Calculated properties

With r²SCAN+U, we obtain for Ca2TiNbO6 [P2_1/m, no. 11] a bandgap pressure coefficient αP of -26.6 meV/GPa, a theoretical volume deformation potential of the band gap aV of 4.42 eV, a theoretical direct band gap deformation potential ∂Eg,dir/∂ln V of 4.57 eV, a d(log moment)/d(log volume) of 0.78 and a K of 166 GPa.

With HSE06, we obtain for Fe5Al2 [R-3m, no. 166] a DOS within ~0.2 eV of EF of 0.344 states/eV per atom, a spin polarization around the Fermi energy of -31.39 % and a largest atomic spin magnetic moment of 2.922 μ_B.

Calculations on BaMn(AsO4)2 [C2/m, no. 12] (for T = 600 K) with r²SCAN+U yield a median phonon mean free path for heat conduction of 1.1 nm, a κ-weighted median phonon speed of 2.3 km/s and a median heat-carrier lifetime of 0.52 ps.

Calculations on Zr3Mn3Ge2Si [P-62m, no. 189] with r2SCAN yield an absorption cross section per unit volume of a small sphere in water from 400 to 700 nm of 14 μm²/μm³ and an absorption cross section per unit volume of a small sphere in water from 700 to 1350 nm of 4.6 μm²/μm³.

With r2SCAN, we obtain for NaNpS2 [I4_1/amd, no. 141] an electron eff. mass (ab plane) of 0.25 m_e and an electron effective mass along c of 1.7 m_e.

Calculations on SrCuAl [P4/nmm, no. 129] with r2SCAN yield an intensity reflection coefficient at 450 nm of 57 %, an intensity reflection coefficient at 550 nm of 66 %, an intensity reflection coefficient at 633 nm of 70 % and an intensity reflection coefficient at 650 nm of 69 %.

With HSE06, we obtain for ZnAl6As4Se4 [F-43m, no. 216] a theoretical min. direct gap of 2.15 eV.

Calculations on MgMn4O8 [R-3m, no. 166] with r²SCAN+U yield an energy above hull (E_hull) of 78 meV/atom and a theoretical density of 4.24 g cm⁻³.

With r²SCAN shifted to the HSE06 gap, we obtain for 14H-silicon carbide [P3m1, no. 156] a long-wavelength limit of the optical refractive index n∞ of 2.50, a high-frequency dielectric constant ε∞ of 6.24, a 589 nm refractive index of 2.57, a long-wavelength birefringence of 0.030, a Δn at 589 nm of 0.037 and an Abbe coefficient of 31. Experimentally, SiC (hexagonal (moissanite), P63mc) has a refractive index of 2.65 (single crystal). Experimentally, SiC (zincblende, F-43m) has an electronic permittivity of 6.48. Experimentally, SiC (α (4H or 6H)) has a size of the birefringence of 0.043 (single crystal, at 589 nm).

With r²SCAN+U, we obtain for Sr3LuFeO6 [R-3c, no. 167] a magnetic moment of 0.0 μ_B/atom.

Calculations on SrAu2Sb2 [P4/nmm] with r²SCAN+rVV10 yield a wavelength of the dip in R(λ) of 410 nm and a minimum reflectance of the dip of 46 %.

With r2SCAN, we obtain for a neutral vacant nitrogen site in ZrTi2N4 [Cmcm, no. 63] (4c site (0, 0.46, 0.25), under N-rich conditions) an unrelaxed defect formation energy of 2.31 eV and a change in total magnetization of 0.0 μ_B.

With r²SCAN+rVV10, we obtain for Ba8RhPt3 [R-3m, no. 166] an absorption cross section per unit volume of a small sphere in water from 400 to 700 nm of 27 μm²/μm³ and an absorption cross section per unit volume of a small sphere in water from 700 to 1350 nm of 12 μm²/μm³.

With HSE06 + SOC, we obtain for holes in CdPdF6 [R-3] a S at carrier concentration 1e+18 cm⁻³ and T = 900 K of 862 μV K⁻¹, a S at carrier concentration 1e+19 cm⁻³ and T = 900 K of 664 μV K⁻¹, a S at carrier concentration 1e+20 cm⁻³ and T = 900 K of 466 μV K⁻¹ and a S at carrier concentration 1e+21 cm⁻³ and T = 900 K of 267 μV K⁻¹.

Calculations on WRu3Si4 [R3, no. 146] (constrained to the WRu3Ge4 lattice) with HSE06 yield a DOS within ~0.2 eV of EF of 0.322 states/eV per atom.

With r2SCAN, we obtain for ZrW2 on InGaP2(110) an interfacial energy per unit area (γ_int) of -0.10 J/m^2.

With r²SCAN+rVV10, we obtain for EuBi3O4Cl3 [I4mm, no. 107] a N(EF) of 0.40 per eV per atom.

Calculations on stannite Cu2CdGeTe4 (+1.6% strain along [001], no Poisson relaxation) with r2SCAN yield an average nearest-neighbor distance ⟨dNN⟩ of 2.627 Å, a minimum distance from Cu to its nearest neighbors of 2.586 Å and a longest center-to-vertex distance in the Cu coordination polyhedron of 2.586 Å.

With r2SCAN, we obtain for Y4PdBi [P2_1/m, no. 11] a mean Bader basin volume V_Bader of Y of 21.9 Å3, a mean Bader basin volume V_Bader of Pd of 38.5 Å3 and a mean Bader basin volume V_Bader of Bi of 45.5 Å3.

Calculations on SrCa4O5 [C2/m, no. 12] with r2SCAN yield a total (electronic + ionic) dielectric constant of 15.

Calculations on TiVMn [Imma, no. 74] with r²SCAN + SOC yield a titanium orbital moment m_orb for S ∥ a of -0.008 μ_B, a vanadium orbital moment m_orb for S ∥ a of -0.013 μ_B and an orbital magnetic moment of vanadium with spins along the b axis of -0.011 μ_B.

Calculations on the rhombohedral RbTbSe2(0001)/hexagonal WSe2(0001) interface with r²SCAN+rVV10 with HSE06 band edges (remark: 4f levels left out) yield a valence-band edge of RbTbSe2 above that of WSe2 of 1.09 eV and a conduction-band edge of RbTbSe2 above that of WSe2 of 2.21 eV.

With HSE06, we obtain for the fluorine interstitial next to the fluorine interstitial in diamond cubic silicon [Fd-3m, no. 227] an association energy (isolated defects minus complex) for p-type limit, EF = Ev of -0.17 eV, an association energy (isolated defects minus complex) for EF = Ev + Eg/2 of 0.93 eV, an association energy (isolated defects minus complex) for n-type limit, EF = Ec of 0.72 eV and an association energy (isolated defects minus complex) for neutral defects of 2.08 eV.

Calculations on n-type conduction in herzenbergite (tin monosulfide) with r²SCAN + SOC (remark: The undoped crystal's own electrons and holes change the coefficient by 10 μV/K or more up to 10¹⁸ per cm³ at 900 K, and the second set's often at heavier doping and lower temperature too. Those values hang on the gap, and on giving electrons and holes the same relaxation time. r2SCAN usually makes a gap too narrow. HSE06 gives these bands a gap of 1.17 eV) yield a maximum S²σ/τ at 300 K of 15 ×10¹⁰ W/(m K² s), a maximum S²σ/τ at 600 K of 45 ×10¹⁰ W/(m K² s) and a maximum S²σ/τ at 900 K of 82 ×10¹⁰ W/(m K² s).

Calculations on PbSc2Se4 [Pnma, no. 62] with r²SCAN+rVV10 yield an enthalpy of formation of -1.6 eV per atom.

Calculations on V2PtC [R3m, no. 160] with HSE06 yield a frequency of the lowest Γ-point optical mode (negative values denote imaginary frequencies) of 119.9 cm^-1.

Calculations on Ga6As5Sb [Pmm2] with PET-OMat-S+D3(BJ) (machine-learned potential) (remark: without LO-TO splitting) yield a highest-frequency Γ mode without LO–TO splitting of 267 cm^-1.

Calculations on bismuth telluroiodide [P3m1, no. 156] with r²SCAN+rVV10 yield an elastic constant C11 of 50.0 GPa, an elastic constant C12 of 14.4 GPa, an elastic constant C13 of 10.7 GPa, an elastic constant C33 of 25.0 GPa, an elastic constant C44 of 9.3 GPa and an elastic constant C14 of -5.0 GPa.

Calculations on silver on the scandium site in AgScS2 [P-3m1, no. 164] (at the allowed chemical potentials that minimize its formation energy) with r²SCAN with HSE06 band edges (remark: further charges may be stable) yield a formation energy in the 0 charge state with the Fermi level at the valence band maximum of 1.52 eV, a formation energy in the -1 charge state with the Fermi level at the valence band maximum of 1.64 eV and a formation energy in the -2 charge state with the Fermi level at the valence band maximum of 2.43 eV.

With r²SCAN+rVV10, we obtain for Sr6IrPt [Amm2] an elastic constant C44 of 15.2 GPa, an elastic constant C55 of 9.3 GPa and an elastic constant C66 of 16.5 GPa.

With HSE06, we obtain for In3P2As [Imm2, no. 44] a theoretical lowest direct band-gap energy E_dir of 0.996 eV and a hole conductivity effective mass (directional harmonic mean) of 0.140 m_e.

Calculations on amorphous Ge–Si–Se (9 at.% Ge, 32 at.% Si and 59 at.% Se) with r²SCAN+rVV10 (remark: a learned potential made the glass) yield a density (d) of 3.496 g cm⁻³, an elastic modulus of 18.505 GPa, an average coordination number of 2.800, an avg. bond length of 2.340 Å and a formation energy of -0.301 eV per atom.